Calculated properties

Calculations on a dilute Te solute in TaNiB2 (Pnma) with r²SCAN (remark: it replaces Ta) yield a heat of solution ΔH_sol at the solubility limit of 5.83 eV and a ΔV on adding the solute of 7.2 Å³ per solute atom. Calculations on a dilute Al solute in Sc2Te (Pnma) with r²SCAN (remark: it replaces Te) yield a heat of solution ΔH_sol at the solubility limit of -0.04 eV and a ΔV on adding the solute of -0.5 Å³ per solute atom. With r²SCAN, we obtain for a dilute solid solution of tantalum in D019 PtCo3 (P63/mmc) (remark: it replaces Co) a heat of solution ΔH_sol at the solubility limit of 1.15 eV, a ΔV on adding the solute of 7.0 Å³ per solute atom and a magnetic moment of the solute atom of -0.4 Bohr magnetons.